Simulation summary

Calculations on Nb1 Ni2 Si3 (space group Cm, #8) with MS-B86bl yield a volume of 14.1 Å^3/atom.

Calculations on Ga3 Ge1 Pt4 (space group Pm, #6) with DFT-r2SCAN yield a DOS at E_F with SOC of 0.32 per eV per atom.

With BEEF-vdW, we obtain for the point defect Pt_{Ir} (site 1 of 2) in Co3 Ir3 W2 (space group Amm2, #38) (site fraction 1/12) a density of electronic states g(E) within roughly 0.4 eV on either side of the Fermi level of 0.724 states/eV per atom, a spin polarization P close to the Fermi level of -1.95 %, a net spin magnetic moment per cell of 7.582 μB and a max. atomic spin moment m_s of 0.885 μB.

With DFT-r2SCAN, we obtain for Cu1 Ga1 Mg3 Pd1 Y3 (space group P-6, #174) an unscreened intraband plasma energy of 3.61 eV, a minimum principal-axis bare plasma energy ħω_p,min of 2.74 eV, a lowest plasmon energy ħω_pl of 12.26 eV, a localized surface plasmon resonance quality factor −ε_1/ε_2 at 633 nm of 0.16, an opaque-surface solar absorptance α_sol of 37 % and a light transmittance τ_v of a 10 nm layer of 25 %.

Calculations on Cr(HSeO3)(SeO3)·2H2O (space group Pc, #7) with r²SCAN+U+rVV10 yield an E_above_hull of 0.0 meV per atom and a ρ_calc of 3.36 g/cc.

Calculations on Mg1 Mn1 O8 W2 (space group P2, #3) ((1+1) SL) with DFT-HSE06 (remark: not the ground state) yield a calculated energy gap of 3.24 eV.

Calculations on Cs2 S2 Se1 Si1 (space group C2/m, #12) with r²SCAN+rVV10 shifted to the HSE06 gap yield a RI (long-wavelength limit) of 1.94, an ε_∞ of 3.75, a real refractive index (589 nm) of 2.00, a long-wavelength refractive-index anisotropy of 0.117, a birefringence at a wavelength of 589 nm of 0.142 and an Abbe number of 22.

With DFT-r2SCAN, we obtain for ZnV2Te2O10 (space group P-1) a V NQCC (absolute value) of 6.12 MHz, a highest ν_NQR(V) of 1.27 MHz, an electric field gradient (EFG) V_zz at tellurium nuclei of -47.6 ×10²¹ V/m² and a Te-site field-gradient asymmetry parameter of 0.28.

Calculations on Ba1 Ir3 Si7 (space group R-3c, #167) with DFT-r2SCAN yield a Bader volume averaged over Ba sites of 19.5 Å3, a Bader volume averaged over Ir sites of 21.4 Å3 and a Bader volume averaged over Si sites of 13.4 Å3.

With DFT-r2SCAN, we obtain for MgPtSn2 (space group P21/m) a n(Pt 5d) per atom summed over filled states of 9.1, an occupied Pt 5d band centre relative to E_F of -4.13 eV, a n(Sn 5s) per atom summed over filled states of 1.5, an occupied Sn 5s band centre relative to E_F of -7.80 eV, a n(Sn 5p) per atom summed over filled states of 2.9 and an occupied Sn 5p band centre relative to E_F of -4.02 eV.

With HSE06 + spin-orbit coupling, we obtain for hole-type charge carriers in double perovskite NaLaMgTeO6 a maximum PF/τ at 300 K of 20 ×10¹⁰ W/(m K² s), a maximum PF/τ at 600 K of 33 ×10¹⁰ W/(m K² s) and a maximum PF/τ at 900 K of 37 ×10¹⁰ W/(m K² s).

Calculations on the point defect Hf_{Y} in cubic Y2O3 (space group Ia-3, #206) with DFT-r2SCAN yield an E(1+/0) - E_VBM of 4.39 eV and an E(0/1−) - E_VBM of 4.75 eV.